Task: estimate the DFT-r2SCAN result for Ti4PN2S (P-6m2).
Answer: unscreened plasma energy of free electrons 3.92 eV, least unscreened plasma energy over polarisations 3.80 eV, lowest plasmon 19.34 eV, plasmonic quality −ε1/ε2 at 633 nm 0.16, sunlight absorbed by an opaque piece 42 % and daylight through a 10 nm film 25 %

Q: What does r²SCAN+rVV10 give for BiIn2S4 (Imma)?
A: The unscreened plasma energy of free electrons is 3.17 eV, the least unscreened plasma energy over polarisations is 2.75 eV, the lowest plasmon is 1.19 eV, the width of clear window above plasmon is 0.00 eV, the sunlight absorbed by an opaque piece is 70 % and the daylight through a 10 nm film is 69 %.

Q: What does DFT-r2SCAN give for BaRh5Sb2 (Immm)?
A: The unscreened plasma energy of free electrons is 3.51 eV, the least unscreened plasma energy over polarisations is 3.17 eV, the lowest plasmon is 12.58 eV, the plasmonic quality −ε1/ε2 at 633 nm is 0.29, the sunlight absorbed by an opaque piece is 39 % and the daylight through a 10 nm film is 24 %.

Task: estimate the DFT-r2SCAN result for Pd2Au3In2 (C2/m).
Answer: unscreened plasma energy of free electrons 7.10 eV, least unscreened plasma energy over polarisations 6.44 eV, plasmonic quality −ε1/ε2 at 633 nm 0.91, sunlight absorbed by an opaque piece 29 %, daylight through a 10 nm film 39 % and width of hyperbolic range 0.00 eV